Calculated properties

ZnWO3F2 (Cmcm), self-trapped hole | r2SCAN | polaron binding energy: 1.04 eV | trap level above the valence band edge: 2.69 eV | lattice deformation energy: 1.65 eV | activation energy for hopping: 0.11 eV
orthorhombic Li$_2$PdO$_2$ (#71), hole self-trapping | r2SCAN | polaron binding energy: 0.23 eV | trap level above the valence band edge: 0.63 eV | lattice deformation energy: 0.40 eV
B1 lead sulfide, hole self-trapping | r²SCAN+rVV10 (remark: no self-trapped carrier was found) | polaron binding energy: 0.00 eV
BaZn3V2O8(OH)2 (R-3m), self-trapped electron | r2SCAN (remark: By its imaginary polar vibration the perfect crystal would distort at 0 K, and these numbers are for the undistorted form) | polaron binding energy: 0.83 eV | level position below the CBM: 1.99 eV | lattice deformation energy: 1.13 eV | activation energy for hopping: 0.40 eV
huntite-type YAB, hole self-trapping | r2SCAN | polaron binding energy: 1.00 eV | trap level above the valence band edge: 2.44 eV | lattice deformation energy: 1.44 eV | activation energy for hopping: 0.47 eV
monoclinic Ag$_3$SbSe$_2$S$_2$ (#5), electron self-trapping | r²SCAN+rVV10 (remark: no self-trapped carrier was found) | polaron binding energy: 0.00 eV
scheelite-type barium tungstate (#88), hole self-trapping | r2SCAN | polaron binding energy: 0.66 eV | trap level above the valence band edge: 2.10 eV | lattice deformation energy: 1.44 eV
BaMg(CO3)2 (R-3c), self-trapped hole | r2SCAN | polaron binding energy: 0.89 eV | trap level above the valence band edge: 2.16 eV | lattice deformation energy: 1.27 eV | activation energy for hopping: 0.31 eV